DFT results

1. MgFe2O4 in R-3m: DFT (r2SCAN) total spin moment per formula unit 0.00 μB
2. orthorhombic SnSiN$_{2}$ in Ima2, #46: DFT (r2SCAN) total spin moment per formula unit 0.00 μB
3. cubic LiSb$_{2}$Se$_{4}$ in Fd$\bar{3}$m, #227: r²SCAN+rVV10 total spin moment per formula unit 0.00 μB
4. hexagonal ZrNbVN$_{3}$ in P6$_{3}$22, #182: PBEsol+SOC total spin moment per formula unit 0.47 μB
5. rhombohedral Bi$_{2}$Te$_{2}$Se in R$\bar{3}$m, #166: HSE06+D3 total spin moment per formula unit 0.00 μB
6. monoclinic NaSrPu$_{2}$Te$_{4}$ in P2/m, #10: r²SCAN+rVV10 total spin moment per formula unit 11.00 μB
7. tetragonal BaCa$_{3}$Mg$_{2}$ in P4/mmm, #123: DFT (r2SCAN) total spin moment per formula unit 0.00 μB
8. triclinic Al$_{4}$SiO$_{8}$ in P$\bar{1}$, #2: r²SCAN+rVV10 total spin moment per formula unit 0.00 μB